DFT results

At the GGA-PBEsol level, Ta-site Sn (site 1 of 2) in LiAgTa$_2$O$_6$ (R3) (site fraction 1/8) shows a net spin moment of the cell of 1 μB and a largest spin moment on one atom of 0.154 μB.

According to vdW-DF-cx, Te-site Sb (site 3 of 3) in ordered La$_2$S$_{1.5}$Te$_{1.5}$ (Cm) (site fraction 1/9) has a net spin moment of the cell of 1 μB and a largest spin moment on one atom of 0.583 μB.